DFT results

Cs2Rb2O in Pbam / rev-vdW-DF2 / total spin moment per formula unit: 0.00 μB
TiB$_{31}$CN$_{31}$ in R3m / r2SCAN / total spin moment per formula unit: 0.00 μB
lead niobium oxide PbNb$_4$O$_6$ in P4/mmm / r2SCAN / total spin moment per formula unit: 0.00 μB
lead erbium mercury telluride Pb$_4$Er$_4$HgTe$_{11}$ in C2/m / PBEsol (remark: 4f moments left out) / total spin moment per formula unit: 0.00 μB
intermetallic Pt$_5$Ni$_3$ in Cmm2 / LDA (remark: another spin order may be lower) / total spin moment per formula unit: 3.07 μB
mercury tungsten oxide Hg$_3$WO$_5$ in P3m1 / r2SCAN / total spin moment per formula unit: 0.00 μB
intermetallic FeBe$_2$ in P6$_3$/mmc / r2SCAN / total spin moment per formula unit: 2.15 μB
Zn16SnSi16Sb31 in C2 / HSEsol / total spin moment per formula unit: 0.00 μB